Crystal  Space group  System  Method  Result
tetragonal Ag₂HgSiTe₄  #121  -  r²SCAN+rVV10  B/G ratio 3.47; P-wave velocity VP 3.22 km/s; transverse acoustic velocity 1.47 km/s; Debye velocity 1.65 km/s; Debye temperature TD 157 K; κ_min 0.35 W m-1 K-1
rock-salt lead selenide  #225  -2.4% equibiaxial strain in (110)  vdW-DF2  E(ε) − E(0) 9.817 meV atom⁻¹; average in-plane stress (tensile positive) -2.049 GPa
tetragonal Ti₂MnIr  #123  -  r2SCAN meta-GGA  C_abs/V of a small sphere in water (400–700 nm) 7.4 μm²/μm³; C_abs/V of a small sphere in water (700–1350 nm) 2.2 μm²/μm³
monoclinic Ca₂GaSi  #11  -  r2SCAN meta-GGA  reflectivity for light of wavelength 450 nm 41 %; reflectivity for light of wavelength 550 nm 46 %; reflectivity for light of wavelength 633 nm 44 %; reflectivity for light of wavelength 650 nm 44 %
orthorhombic La₂Ge₂Bi  #65  -  r²SCAN+rVV10  C44 9.6 GPa; C55 50.7 GPa; C66 5.4 GPa
KScNb6Cl18  R3  -  r2SCAN meta-GGA  magnitude of e²qQ/h at the Sc site 1.21 MHz; highest-frequency Sc NQR line 0.260 MHz
monoclinic CoPd₄In₃  #10  -0.8% equibiaxial strain in (001)  r2SCAN meta-GGA  magnetization M 0.00 μ_B/atom
rhombohedral SiTe (silicon monotelluride)  #160  -  r²SCAN+rVV10  theoretical density 5.19 g/cm³; cohesive energy (E_coh) 3.42 eV per atom; D(EF) 0.025 per eV per atom
monoclinic Na₃CuAs₃  #12  -  r2SCAN meta-GGA  density of states at the Fermi level 0.25 per eV per atom
orthorhombic BaCu₃InS₄  #40  valence-band holes  HSE06 + SOC  max. power factor/τ (T = 300 K) 15 ×10¹⁰ W/(m K² s); max. power factor/τ (T = 600 K) 28 ×10¹⁰ W/(m K² s); max. power factor/τ (T = 900 K) 34 ×10¹⁰ W/(m K² s)
triclinic BaZnP₂O₇ (barium zinc pyrophosphate)  #2  missing oxygen atom, 2i site at (0.07, 0.89, 0.3), under the growth conditions most favorable for the defect  r²SCAN with HSE06 band edges  defect formation energy at the valence band maximum (q = +2) -4.53 eV; defect formation energy at the valence band maximum (q = +1) -0.72 eV; defect formation energy at the valence band maximum (q = 0) 1.42 eV; defect formation energy at the valence band maximum (q = -1) 7.59 eV; defect formation energy at the valence band maximum (q = -2) 13.91 eV
monoclinic C₉H₁₈N₂O₃S  #4  -  r²SCAN+rVV10  conduction-band density-of-states effective mass 19 m₀; conduction band effective density of states Nc at 300 K 2e+21 cm⁻³; energy separation to the next conduction band 0.00 eV; hole eff. mass 8.0 m₀; m*_DOS,h 5.7 m₀; effective density of states in the valence band at 300 K 3.4e+20 cm⁻³